Calculated properties

Ba2Zn4InAl3 in P-4m2, no. 115 | DFT-r2SCAN | NN Zn–Al separation: 2.64 angstrom | NN Zn–In separation: 2.77 angstrom | NN Ba–Zn separation: 3.48 angstrom
SrRhPtGa2 in I-4m2, no. 119 | DFT-r2SCAN | NN Pt–Ga separation: 2.49 angstrom | NN Rh–Ga separation: 2.49 angstrom | NN Sr–Ga separation: 3.31 angstrom
C2HK5N4 in P4/ncc | r²SCAN+rVV10 | NN C–N separation: 1.24 angstrom | NN K–H separation: 2.71 angstrom | NN K–N separation: 2.78 angstrom
CaAu2Zn9 in I4_1/amd, no. 141 | DFT-r2SCAN | Zn–Zn nearest-neighbor distance: 2.56 angstrom | NN Au–Zn separation: 2.63 angstrom | NN Ca–Zn separation: 3.31 angstrom
TlMnSbI6 in P312 | r²SCAN+U+rVV10 | NN Mn–I separation: 2.92 angstrom | NN Sb–I separation: 3.02 angstrom | NN Tl–I separation: 3.41 angstrom
Zr3PdZn8 in R3m | DFT-r2SCAN | Zn–Zn nearest-neighbor distance: 2.54 angstrom | NN Zr–Zn separation: 2.94 angstrom | NN Pd–Zn separation: 2.96 angstrom
Sr2Cu3P4 in Ibam, no. 72 | DFT-r2SCAN | P–P nearest-neighbor distance: 2.23 angstrom | NN Cu–P separation: 2.32 angstrom | NN Sr–P separation: 3.10 angstrom
CaCu3MnRu3O12 in R-3, no. 148 | r²SCAN+U | NN Cu–O separation: 1.91 angstrom | NN Ru–O separation: 1.95 angstrom | NN Mn–O separation: 2.03 angstrom | NN Ca–O separation: 2.60 angstrom
Na3Pm2AcS6 in C2/m, no. 12 | r²SCAN+rVV10 | NN Pm–S separation: 2.83 angstrom | NN Na–S separation: 2.87 angstrom | NN Ac–S separation: 2.95 angstrom
BaSrZn2Sn2 in P-3m1 | DFT-r2SCAN | NN Zn–Sn separation: 2.69 angstrom | NN Sr–Zn separation: 3.49 angstrom | NN Ba–Sn separation: 3.66 angstrom
Ba5MgZn4 in P4/mmm | DFT-r2SCAN | NN Ba–Zn separation: 3.50 angstrom | NN Ba–Mg separation: 3.77 angstrom
Ca2RhSn8 in P4/mmm, no. 123 | DFT-r2SCAN | NN Rh–Sn separation: 2.79 angstrom | Sn–Sn nearest-neighbor distance: 3.02 angstrom | NN Ca–Sn separation: 3.31 angstrom
Ca4Pu3TiN8 in R-3m, no. 166 | DFT-r2SCAN | NN Ti–N separation: 2.23 angstrom | NN Pu–N separation: 2.34 angstrom | NN Ca–N separation: 2.51 angstrom
Bi2CuPtO6 in P2_1/c, no. 14 | r²SCAN+U | NN Cu–O separation: 1.96 angstrom | NN Pt–O separation: 2.02 angstrom | NN Bi–O separation: 2.25 angstrom
Ba6RhAu in P-31c, no. 163 | DFT-r2SCAN | NN Ba–Rh separation: 3.08 angstrom | NN Ba–Au separation: 3.31 angstrom
Rb2NiMnS4 in Fddd, no. 70 | r²SCAN+rVV10 | NN Mn–S separation: 2.18 angstrom | NN Ni–S separation: 2.20 angstrom | NN Rb–S separation: 3.40 angstrom
NbMnP in P2_1/m, no. 11 | DFT-r2SCAN | NN Mn–P separation: 2.32 angstrom | NN Nb–P separation: 2.57 angstrom
KAu3S2 in P-3m1 | r²SCAN+rVV10 | NN Au–S separation: 2.34 angstrom | NN K–S separation: 3.55 angstrom
C35H30BrFN4O4 in P1, no. 1 | r²SCAN+rVV10 | NN H–N separation: 1.02 angstrom | NN C–H separation: 1.08 angstrom | NN C–O separation: 1.22 angstrom | NN C–N separation: 1.29 angstrom | C–C nearest-neighbor distance: 1.38 angstrom | NN C–F separation: 1.39 angstrom
La3Ni2Zn in P2_1/c, no. 14 | DFT-r2SCAN | NN Ni–Zn separation: 2.58 angstrom | NN La–Ni separation: 2.68 angstrom
C22H20CuN4O6 in P-1 | r²SCAN+rVV10 | NN H–C separation: 1.08 angstrom | NN C–O separation: 1.24 angstrom | NN N–C separation: 1.31 angstrom | C–C nearest-neighbor distance: 1.37 angstrom | NN Cu–O separation: 1.91 angstrom
Na4Er3InO8 in R-3m, no. 166 | DFT-r2SCAN | NN Er–O separation: 2.24 angstrom | NN In–O separation: 2.24 angstrom | NN Na–O separation: 2.47 angstrom
Co3(C4O4)2(OH)2 in C2/m, no. 12 | DFT-r2SCAN | NN H–O separation: 0.96 angstrom | NN C–O separation: 1.24 angstrom | NN Co–O separation: 2.02 angstrom
Sr3Ni4Sb4 in I-43m, no. 217 | DFT-r2SCAN | NN Ni–Sb separation: 2.52 angstrom | NN Sr–Sb separation: 3.25 angstrom